{"compound": "KInPuCl5", "space_group": "P-1", "method": "r2SCAN+U", "principal EFG component Vzz at the K site [×10²¹ V/m²]": 1.14, "potassium electric field gradient (EFG) asymmetry parameter": 0.17, "magnitude of the K quadrupole coupling constant [MHz]": 1.66, "position of the highest-frequency peak in the potassium NQR spectrum [MHz]": 0.835, "principal EFG component Vzz at the In site [×10²¹ V/m²]": 2.99, "indium electric field gradient (EFG) asymmetry parameter": 0.95}
{"compound": "SmAuAl", "space_group": "Pnma", "method": "DFT (r2SCAN)", "principal EFG component Vzz at the Al site [×10²¹ V/m²]": 1.50, "aluminum electric field gradient (EFG) asymmetry parameter": 0.34, "magnitude of the Al quadrupole coupling constant [MHz]": 5.31, "position of the highest-frequency peak in the aluminum NQR spectrum [MHz]": 1.56}